Calculated properties

The (110) face of ZrSe3 (zirconium selenide) (Cmcm) (outermost layer Se, subsurface Se and Zr) was studied in r2SCAN+rVV10, where its Δz of surface Se (positive away from the slab center) equals 0.23 Å.
Within r2SCAN meta-GGA, the Ba1 O3 Te1(001) surface (P2_1/m) (outermost layer O, subsurface Te) is found to have a Δz of surface O (positive away from the slab center) of -0.28 Å.
Within r2SCAN meta-GGA, the L12 VRh3(110) surface (outermost layer a half-occupied layer of Rh, subsurface VRh) is found to have a Δz of surface Rh (positive away from the slab center) of -0.13 Å.
The (001) face of Dy2CoGe2 (dysprosium cobalt germanide) (C2/m) (outermost layer Dy, subsurface Ge) was studied in r2SCAN meta-GGA, where its Δz of surface Dy (positive away from the slab center) equals -0.02 Å.